HoErY2N4 (P2/m) / r²SCAN / b-axis hole mass mh,b 0.50 mₑ / hole mass mh (⊥ to that direction) 0.52 mₑ